Calculated properties

Calculations on InGa2As3 (Imm2) with PET-OMAD-S (machine-learned potential) yield a lowest optical phonon at the zone centre (negative if imaginary) of 53.34 cm⁻¹, a mean linear thermal expansion coefficient at 300 K of 6.205 10⁻⁶/K, a mean Grüneisen parameter at 300 K of 0.687, a heat capacity at constant pressure at 300 K of 141.72 J/(mol K) and an entropy at 298.15 K of 217.38 J/(mol K). Calculations on InAl₂P₂As (No. 44) with r2SCAN meta-GGA yield a lowest optical phonon at the zone centre (negative if imaginary) of 86.49 cm⁻¹, a mean linear thermal expansion coefficient at 300 K of 4.090 10⁻⁶/K, a mean Grüneisen parameter at 300 K of 0.612, a heat capacity at constant pressure at 300 K of 130.32 J/(mol K) and an entropy at 298.15 K of 156.54 J/(mol K). With DFT (PBEsol), we obtain for TaIrSi (No. 216) a lowest optical phonon at the zone centre (negative if imaginary) of 201.6 cm⁻¹, a mean linear thermal expansion coefficient at 300 K of 4.796 10⁻⁶/K, a mean Grüneisen parameter at 300 K of 1.493, a heat capacity at constant pressure at 300 K of 68.55 J/(mol K), an entropy at 298.15 K of 85.26 J/(mol K) and a mean electronic relative permittivity of 17.71. Calculations on RhNiSi₄ (No. 166) with DFT (PBEsol) yield a lowest optical phonon at the zone centre (negative if imaginary) of 82.71 cm⁻¹, a mean linear thermal expansion coefficient at 300 K of 8.585 10⁻⁶/K, a mean Grüneisen parameter at 300 K of 1.674, a heat capacity at constant pressure at 300 K of 132.48 J/(mol K) and an entropy at 298.15 K of 144.78 J/(mol K). Calculations on HfZr₃CN₃ (No. 221) with DFT (PBEsol) yield a lowest optical phonon at the zone centre (negative if imaginary) of 168.9 cm⁻¹, a mean linear thermal expansion coefficient at 300 K of 5.945 10⁻⁶/K, a mean Grüneisen parameter at 300 K of 1.752, a heat capacity at constant pressure at 300 K of 157.36 J/(mol K) and an entropy at 298.15 K of 149.04 J/(mol K). With DFT (PBEsol), we obtain for Na₂AgSn (No. 216) a lowest optical phonon at the zone centre (negative if imaginary) of 80.30 cm⁻¹, a mean linear thermal expansion coefficient at 300 K of 34.58 10⁻⁶/K, a mean Grüneisen parameter at 300 K of 2.030, a heat capacity at constant pressure at 300 K of 103.80 J/(mol K) and an entropy at 298.15 K of 173.44 J/(mol K). Calculations on YInN₂ (No. 141) with r2SCAN meta-GGA yield a lowest optical phonon at the zone centre (negative if imaginary) of 120.2 cm⁻¹, a mean linear thermal expansion coefficient at 300 K of 9.564 10⁻⁶/K, a thermal expansion coefficient across the c axis at 300 K of 11.12 10⁻⁶/K, a thermal expansion coefficient along the c axis at 300 K of 6.449 10⁻⁶/K, a mean Grüneisen parameter at 300 K of 1.937 and a heat capacity at constant pressure at 300 K of 84.64 J/(mol K). Calculations on tungsten tetraboride (WB4) (No. 194) with PET-OMAD-S (machine-learned potential) yield a lowest optical phonon at the zone centre (negative if imaginary) of 86.72 cm⁻¹, a mean linear thermal expansion coefficient at 300 K of 5.569 10⁻⁶/K, a mean Grüneisen parameter at 300 K of 1.416, a heat capacity at constant pressure at 300 K of 75.80 J/(mol K) and an entropy at 298.15 K of 59.15 J/(mol K). Calculations on MoNiSi₂ (No. 129) with PET-OMAD-S (machine-learned potential) yield a lowest optical phonon at the zone centre (negative if imaginary) of 143.9 cm⁻¹, a mean linear thermal expansion coefficient at 300 K of 8.253 10⁻⁶/K, a mean Grüneisen parameter at 300 K of 1.767, a heat capacity at constant pressure at 300 K of 86.24 J/(mol K) and an entropy at 298.15 K of 88.08 J/(mol K). With DFT (PBEsol), we obtain for GeSi₃O₈ (No. 12) a lowest optical phonon at the zone centre (negative if imaginary) of 200.9 cm⁻¹, a mean linear thermal expansion coefficient at 300 K of 4.490 10⁻⁶/K, a mean Grüneisen parameter at 300 K of 1.214, a heat capacity at constant pressure at 300 K of 179.8 J/(mol K) and an entropy at 298.15 K of 114.79 J/(mol K). Calculations on MoSi₂C₃ (No. 119) with DFT (PBEsol) yield a lowest optical phonon at the zone centre (negative if imaginary) of 159.9 cm⁻¹, a mean linear thermal expansion coefficient at 300 K of 0.661 10⁻⁶/K, a mean Grüneisen parameter at 300 K of 0.175, a heat capacity at constant pressure at 300 K of 99.84 J/(mol K) and an entropy at 298.15 K of 92.28 J/(mol K). With PET-OMAD-S (machine-learned potential), we obtain for molybdenum tetraboride (MoB4) (No. 194) a lowest optical phonon at the zone centre (negative if imaginary) of 125.8 cm⁻¹, a mean linear thermal expansion coefficient at 300 K of 5.673 10⁻⁶/K, a mean Grüneisen parameter at 300 K of 1.401, a heat capacity at constant pressure at 300 K of 74.85 J/(mol K) and an entropy at 298.15 K of 52.25 J/(mol K). Experiment gives MoB4 (phase not stated) a linear thermal expansion coefficient of 6.5 10⁻⁶/K.